NbAuAl (I4mm) was studied in DFT-PBEsol, where its unit cell volume equals 97.79 Å³ and its number of formula units Z equals 2.
Within DFT-r2SCAN, MgOY₃ (Pm-3m) is found to have a volume of the conventional unit cell of 113.0 Å³ and a number of atoms in the cell of 5.
Within DFT-r2SCAN, Sc4Ni3In (C2/m) is found to have a unit-cell volume (Z = 2) of 276.4 Å³.
Al₅N₂P₃ (R3m) was studied in HSE03, where its cell volume (hexagonal axes, 30 atoms) equals 483.1 Å³.
Within DFT-r2SCAN, ScTi2Ga4 (I4/mmm) is found to have a unit-cell volume (Z = 2) of 235.5 Å³ and a volume per atom of 16.82 Å³.
HfO₄Si (P-3m1) was studied in MACE-MPA-0+D3(BJ) (machine-learned potential), where its unit-cell volume (12 atoms) equals 272.6 Å³.
Within optB88-vdW, Ag₂CaZn₂ (I4/mmm) is found to have a volume of the unit cell of 204.5 Å³, a number of atoms in the cell of 10 and a volume per atom of 20.45 Å³.
Within r²SCAN+rVV10, AsRbS₅Se (Pmn2₁) is found to have a unit cell volume of 452.3 Å³ and a number of atoms in the cell of 16.